When Pd6MoMg [P4/mmm] is calculated with r2SCAN, the E_hull is 5 meV/atom, the cohesive energy per atom is 4.28 eV/atom, the total density of states (TDOS) at EF is 0.34 per eV per atom, the γ_bare is 6.40 mJ/(mol K²) and the ρ_calc is 10.5 g cm⁻³.
We ran r2SCAN on Au3AgPd3 [P63/m] and found that its E_hull is 37 meV/atom, its cohesive energy per atom is 3.71 eV/atom, its total density of states (TDOS) at EF is 0.35 per eV per atom, its γ_bare is 5.81 mJ/(mol K²), its ρ_calc is 14.75 g cm⁻³ and its DFT+SOC formation energy is -0.086 eV/atom.
We ran r2SCAN+rVV10 on TaAg2Se4 [P-42m] and found that its E_hull is 121 meV/atom, its cohesive energy per atom is 4.01 eV/atom, its total density of states (TDOS) at EF is 0.79 per eV per atom, its γ_bare is 13.09 mJ/(mol K²), its ρ_calc is 5.97 g cm⁻³ and its DFT+SOC formation energy is -0.368 eV/atom.
We ran r2SCAN on AlPrGe [I41md] and found that its E_hull is 0.0 meV/atom, its total density of states (TDOS) at EF is 0.06 per eV per atom, its γ_bare is 0.42 mJ/(mol K²) and its ρ_calc is 5.87 g cm⁻³.
When Pd5IrTi6 [Immm] is calculated with r2SCAN, the E_hull is 26 meV/atom, the cohesive energy per atom is 5.25 eV/atom, the total density of states (TDOS) at EF is 0.75 per eV per atom, the γ_bare is 21.2 mJ/(mol K²), the ρ_calc is 9.12 g cm⁻³ and the DFT+SOC formation energy is -0.609 eV/atom.
When SnZn2Sr2Si [P-6m2] is calculated with r2SCAN, the E_hull is 30 meV/atom, the cohesive energy per atom is 2.95 eV/atom, the total density of states (TDOS) at EF is 0.23 per eV per atom, the γ_bare is 3.18 mJ/(mol K²), the ρ_calc is 4.80 g cm⁻³ and the DFT+SOC formation energy is -0.540 eV/atom.
When Al3AuRh2 [P4/mmm] is calculated with r2SCAN, the E_hull is 55 meV/atom, the cohesive energy per atom is 5.04 eV/atom, the total density of states (TDOS) at EF is 0.26 per eV per atom, the γ_bare is 3.72 mJ/(mol K²), the ρ_calc is 9.46 g cm⁻³ and the DFT+SOC formation energy is -0.863 eV/atom.
We ran r2SCAN on TaCo5Ga4 [P4/mmm] and found that its E_hull is 64 meV/atom, its cohesive energy per atom is 4.49 eV/atom, its total density of states (TDOS) at EF is 0.33 per eV per atom, its γ_bare is 7.7 mJ/(mol K²), its ρ_calc is 10.2 g cm⁻³ and its DFT+SOC formation energy is -0.199 eV/atom.
When Al2AuTi2 [P4/mbm] is calculated with r2SCAN, the E_hull is 75 meV/atom, the cohesive energy per atom is 4.44 eV/atom, the total density of states (TDOS) at EF is 0.34 per eV per atom, the γ_bare is 3.95 mJ/(mol K²), the ρ_calc is 6.93 g cm⁻³ and the DFT+SOC formation energy is -0.462 eV/atom.
When LaCo2Ni3 [Cmmm] is calculated with r2SCAN, the E_hull is 51 meV/atom, the cohesive energy per atom is 4.68 eV/atom, the total density of states (TDOS) at EF is 0.54 per eV per atom, the γ_bare is 7.68 mJ/(mol K²) and the ρ_calc is 8.29 g cm⁻³.
We ran r2SCAN on FeMoHf [Imma] and found that its E_hull is 129 meV/atom, its cohesive energy per atom is 5.63 eV/atom, its total density of states (TDOS) at EF is 0.68 per eV per atom, its γ_bare is 4.83 mJ/(mol K²), its ρ_calc is 11.28 g cm⁻³ and its DFT+SOC formation energy is -0.085 eV/atom.
When Zn16MnSc2 [R3m] is calculated with r2SCAN, the E_hull is 14 meV/atom, the cohesive energy per atom is 2.03 eV/atom, the total density of states (TDOS) at EF is 0.30 per eV per atom, the γ_bare is 13.3 mJ/(mol K²) and the ρ_calc is 6.95 g cm⁻³.
When Sn4PtPdLa2 [Pm] is calculated with r2SCAN, the E_hull is 4 meV/atom, the cohesive energy per atom is 4.73 eV/atom, the total density of states (TDOS) at EF is 0.38 per eV per atom, the γ_bare is 7.20 mJ/(mol K²), the ρ_calc is 8.64 g cm⁻³ and the DFT+SOC formation energy is -0.888 eV/atom.
We ran r2SCAN on Cu5Ni2La5 [C2/m] and found that its E_hull is 46 meV/atom, its cohesive energy per atom is 4.20 eV/atom, its total density of states (TDOS) at EF is 0.76 per eV per atom, its γ_bare is 21.5 mJ/(mol K²) and its ρ_calc is 7.00 g cm⁻³.
We ran r2SCAN on GaCoDy [Pnma] and found that its E_hull is 25 meV/atom, its total density of states (TDOS) at EF is 0.61 per eV per atom, its γ_bare is 4.29 mJ/(mol K²), its ρ_calc is 9.00 g cm⁻³ and its net magnetic moment excluding 4f moments is 0.00 μB per formula unit.
When Lu5Ge3O [P63/mcm] is calculated with r2SCAN, the E_hull is 0.0 meV/atom, the cohesive energy per atom is 5.47 eV/atom, the total density of states (TDOS) at EF is 0.29 per eV per atom, the γ_bare is 6.12 mJ/(mol K²) and the ρ_calc is 10.44 g cm⁻³.
When Y6Ge2BiSe3 [C2/m] is calculated with r2SCAN+rVV10, the E_hull is 37 meV/atom, the cohesive energy per atom is 5.37 eV/atom, the total density of states (TDOS) at EF is 0.19 per eV per atom, the γ_bare is 5.3 mJ/(mol K²), the ρ_calc is 6.05 g cm⁻³ and the DFT+SOC formation energy is -1.626 eV/atom.
When Pu2KBr8 [P-1] is calculated with r2SCAN+U, the E_hull is 32 meV/atom, the total density of states (TDOS) at EF is 0.51 per eV per atom, the γ_bare is 13.3 mJ/(mol K²) and the ρ_calc is 4.78 g cm⁻³.
We ran r2SCAN on IrRh4Sr2Sb3 [P-4m2] and found that its E_hull is 36 meV/atom, its cohesive energy per atom is 4.64 eV/atom, its total density of states (TDOS) at EF is 0.54 per eV per atom, its γ_bare is 12.7 mJ/(mol K²), its ρ_calc is 8.99 g cm⁻³ and its DFT+SOC formation energy is -0.628 eV/atom.
When NiFeZrHf [F-43m] is calculated with r2SCAN, the E_hull is 129 meV/atom, the cohesive energy per atom is 5.55 eV/atom, the total density of states (TDOS) at EF is 0.95 per eV per atom, the γ_bare is 9.00 mJ/(mol K²), the ρ_calc is 9.88 g cm⁻³ and the DFT+SOC formation energy is -0.212 eV/atom.
We ran r2SCAN on ZrRh4Al3 [R-3m] and found that its E_hull is 38 meV/atom, its cohesive energy per atom is 5.85 eV/atom, its total density of states (TDOS) at EF is 0.44 per eV per atom, its γ_bare is 8.32 mJ/(mol K²) and its ρ_calc is 8.40 g cm⁻³.
We ran r2SCAN on Pd2RhTe4 [C2/m] and found that its E_hull is 51 meV/atom, its cohesive energy per atom is 3.61 eV/atom, its total density of states (TDOS) at EF is 0.49 per eV per atom, its γ_bare is 8.12 mJ/(mol K²), its ρ_calc is 8.55 g cm⁻³ and its DFT+SOC formation energy is -0.359 eV/atom.
We ran r2SCAN on Zn4Au5Ti [Pmmm] and found that its E_hull is 15 meV/atom, its cohesive energy per atom is 3.05 eV/atom, its total density of states (TDOS) at EF is 0.35 per eV per atom, its γ_bare is 8.2 mJ/(mol K²), its ρ_calc is 13.52 g cm⁻³ and its DFT+SOC formation energy is -0.296 eV/atom.
When Si64F [P-43m] is calculated with r2SCAN, the E_hull is 49 meV/atom, the cohesive energy per atom is 4.63 eV/atom, the total density of states (TDOS) at EF is 0.10 per eV per atom, the γ_bare is 15.6 mJ/(mol K²) and the ρ_calc is 2.33 g cm⁻³.
When Ga3ZnPt4Ba2 [P-4m2] is calculated with r2SCAN, the E_hull is 34 meV/atom, the cohesive energy per atom is 4.52 eV/atom, the total density of states (TDOS) at EF is 0.44 per eV per atom, the γ_bare is 10.4 mJ/(mol K²), the ρ_calc is 10.56 g cm⁻³ and the DFT+SOC formation energy is -0.808 eV/atom.
We ran r2SCAN on Sc2TeSe [P63/mmc] and found that its E_hull is 0.0 meV/atom, its cohesive energy per atom is 4.82 eV/atom, its total density of states (TDOS) at EF is 0.37 per eV per atom, its γ_bare is 3.52 mJ/(mol K²), its ρ_calc is 5.45 g cm⁻³ and its DFT+SOC formation energy is -1.606 eV/atom.
We ran r2SCAN on InAuPd6 [P-6m2] and found that its E_hull is 24 meV/atom, its cohesive energy per atom is 4.07 eV/atom, its total density of states (TDOS) at EF is 1.08 per eV per atom, its γ_bare is 20.40 mJ/(mol K²), its ρ_calc is 12.5 g cm⁻³ and its DFT+SOC formation energy is -0.271 eV/atom.
We ran r2SCAN on Ag2MgCa3 [P4/mmm] and found that its E_hull is 48 meV/atom, its cohesive energy per atom is 2.49 eV/atom, its total density of states (TDOS) at EF is 0.80 per eV per atom, its γ_bare is 11.34 mJ/(mol K²) and its ρ_calc is 3.68 g cm⁻³.
We ran r2SCAN on ordered Ga0.875Al0.125 [Fm-3m] and found that its E_hull is 140 meV/atom, its cohesive energy per atom is 2.79 eV/atom, its total density of states (TDOS) at EF is 0.42 per eV per atom, its γ_bare is 0.98 mJ/(mol K²) and its ρ_calc is 6.10 g cm⁻³.
We ran r2SCAN on Co3ZrB [Pm-3m] and found that its E_hull is 140 meV/atom, its cohesive energy per atom is 5.49 eV/atom, its total density of states (TDOS) at EF is 0.28 per eV per atom, its γ_bare is 3.30 mJ/(mol K²) and its ρ_calc is 8.03 g cm⁻³.
We ran r2SCAN on GaFeSc [Amm2] and found that its E_hull is 37 meV/atom, its cohesive energy per atom is 4.26 eV/atom, its total density of states (TDOS) at EF is 0.39 per eV per atom, its γ_bare is 2.73 mJ/(mol K²) and its ρ_calc is 5.96 g cm⁻³.
When TiPd3Be2 [P4/mmm] is calculated with r2SCAN, the E_hull is 0.0 meV/atom, the cohesive energy per atom is 4.69 eV/atom, the total density of states (TDOS) at EF is 0.28 per eV per atom, the γ_bare is 4.02 mJ/(mol K²) and the ρ_calc is 8.52 g cm⁻³.